DFT results

Compound, Space group, Theory, Volume of the unit cell [Å³], Number of atoms in the cell, Volume per atom [Å³]
Sb₄SSe₅, C2/m, r²SCAN, 582.8, 20, 29.14